- Zr3Co4Ga2 (space group C2/m): DFT (r2SCAN) slope of ln(magnetic moment) vs. ln(volume) 4.66, inverse volume compressibility 124 GPa
- CuGaCl4 (space group P-42c): DFT (r2SCAN) (remark: without LO-TO splitting) top zone-centre optical mode 384 1/cm
- YTlSSe (space group P-6m2): DFT (PBEsol) harmonic mean of the directional hole effective masses 0.288 m_0, G_Hill 25.72 GPa, Hill-averaged Young's modulus 65.42 GPa, second-order elastic constant C11 79.96 GPa, second-order elastic constant C12 29.34 GPa
- D03 GaFe3: DFT (PBEsol) minority-spin electron-phonon coupling constant λ 0.38, electron–phonon transport coupling constant λtr for minority-spin carriers 0.38
- RuNi5 (space group Pmmn): DFT (r2SCAN) μ0M 0.98 T, spin polarization P at the Fermi energy -54 %
- TaZn2N3 (space group Cmc21): DFT (r2SCAN) na 2.554, nb 2.493, index of refraction for c-polarized light 2.518
- Mn4ZrYGe4 (space group P4/mmm): DFT (r2SCAN) shear modulus G 48.9 GPa, elastic modulus 125 GPa, ν 0.28, calculated density 6.66 g/cc, inverse volume compressibility 92.4 GPa, elastic anisotropy (universal index) 0.11
- Bi3Pd4Ba2As (space group P-4m2): r²SCAN+rVV10 V/N 24.8 Å^3/atom
- C2/m Ni3Sn4(001) on F-43m AlAs(100): r²SCAN+rVV10 with HSE06 band edges (remark: this method failed a lab check: a barrier's change between two metals on one substrate) electron barrier height 1.09 eV, hole barrier height 0.89 eV
- AlPt4Y (space group Cmmm): DFT (r2SCAN) reflectivity at 450 nm 55 %, reflectivity at 550 nm 58 %, reflectivity at 633 nm 59 %, reflectivity at 650 nm 59 %
- Os2Sc (space group Fd-3m): DFT (PBEsol) V/N 16.3 Å^3/atom
- Rb2Se2 (space group P-62m): HSE06 + spin-orbit coupling intrinsic thermopower at 900 K with a scattering rate proportional to the density of states -993 μV K⁻¹
- HgCaF4 (space group P4/mmm): hybrid DFT (HSE06) calculated VBM–CBM gap 4.37 eV
- cubic pyrochlore Ta2Ca2O7, (211)-oriented surface: r²SCAN+rVV10 (remark: a learned potential puts a cut that couldn't be used 0.17 J/m² lower) surface electron affinity at the semilocal level 2.32 eV, surface semi-local DFT ionization potential (IP) 5.09 eV
- Mn2TiO4 (space group P4322), at 600 K: r²SCAN+U κL along a in a single 100 nm grain 2.7 W/(m·K), lattice thermal conductivity along the b axis within a single 100 nm grain 2.7 W/(m·K), intragranular κ_lat along the c axis (grain size 100 nm) 2.8 W/(m·K)
- Ni4YAs2 (space group P42/mnm): DFT (r2SCAN) bulk modulus B0 160 GPa
- Fe4YLa3O12 (space group Pm), T/K = 600: r²SCAN+U lattice thermal conductivity 2.5 W/(m·K), isotopically pure lattice thermal conductivity 2.5 W/(m·K), κ_lat (grain size 100 nm) 2.1 W/(m·K), lattice component of thermal diffusivity 0.77 mm²/s, volumetric heat capacity at constant volume 3.26 MJ/(m³ K), heat-capacity-weighted relative anharmonic linewidth (% of phonon frequency) 6.6
- RbSiSe3 (space group P-1): r²SCAN+rVV10 principal EFG component Vzz at the Rb site 1.90 ×10²¹ V/m², electric field gradient asymmetry η at the rubidium nucleus 0.56, Rb quadrupolar coupling magnitude 6.14 MHz, Rb NQR frequency ν_NQR (highest line) 3.23 MHz, principal EFG component Vzz at the Si site -3.05 ×10²¹ V/m², electric field gradient asymmetry η at the silicon nucleus 0.34
- C2H12Fe2N2O10P2 (space group P21/c): r²SCAN+U+rVV10 energy above the convex hull 60 meV atom⁻¹, calculated density 2.62 g/cc
- GaV2Ti2 (space group C2/m): DFT (r2SCAN) Ga 4p orbital occupancy per atom 2.7, EF-referenced center of mass of the occupied Ga 4p partial DOS -2.89 eV
- D024 ZrPt3 (space group P63/mmc): DFT (r2SCAN) Bader volume averaged over Zr sites 11.5 Å^3, Bader volume averaged over Pt sites 17.9 Å^3
- Cd2ZnTe3 (space group Cc), electrons: r²SCAN + spin-orbit coupling Seebeck coefficient α for a doping density of 1e+18/cm³ at 600 K -291 μV K⁻¹, Seebeck coefficient α for a doping density of 1e+19/cm³ at 600 K -123 μV K⁻¹
- Na3GeTaSi3O12 (space group Ia-3): DFT (r2SCAN) high-frequency dielectric constant ε∞ (r2SCAN) 3.26
- Sr4Te3S (space group P2/c): r²SCAN+rVV10 energy above the convex hull 38 meV atom⁻¹, cohesion energy 4.41 eV/atom, calculated density 4.60 g/cc, formation energy per atom including spin-orbit coupling -2.108 eV/atom